| crystal | space group | system | functional | remark | result |
|---|---|---|---|---|---|
| NiRuF5 | C2/c | ruthenium-99 Mössbauer spectra | r2SCAN meta-GGA | - | isomer shift against Ru metal (Ru) -0.79 mm/s; quadrupole coupling (Ru) -0.97 mm/s; field gradient Vzz (Ru) -12.6 ×10²¹ V/m²; field gradient's asymmetry (Ru) 0.39 |
| La2CuAl7 | P-4m2 | - | r2SCAN meta-GGA | - | nearest neighbours (Al–Al) 2.56 Å; nearest neighbours (Cu–Al) 2.56 Å; nearest neighbours (La–Al) 3.30 Å |
| Cu3Ni4ZrO12 | Im-3 | - | r2SCAN+U | - | colour CIELAB (L*) 53; colour CIELAB (a*) -2; colour CIELAB (b*) -3; colour CIELAB (C*) 4 |
| RhBi2/diamond(100) Schottky contact | - | - | r2SCAN with HSE06 band edges | this method failed its lab check | electron barrier 4.30 eV; hole barrier 0.99 eV |